Calculated properties

PBEsol+SOC gives Ca2MnO4 in Cmce (remark: not the ground state) a largest local spin magnetic moment μ_spin of 2.620 μB and a maximum magnitude of the site-projected orbital moment of 0.021 μB. Experimentally, Ca2MnO4 (K2NiF4 type) has an ordered moment of 2 μB (for Mn, neutron diffraction).
PBEsol+U gives MnSe in Cmc2_1 a largest local spin magnetic moment μ_spin of 4.527 μB.
r2SCAN+D3(BJ) predicts that V(Fr)^0 in FrCdCl3 in Pm-3m (40-atom cell) has a largest local spin magnetic moment μ_spin of 0.038 μB.
HSE12 predicts that MgCr3VS8 in R3m has a largest local spin magnetic moment μ_spin of 3.057 μB.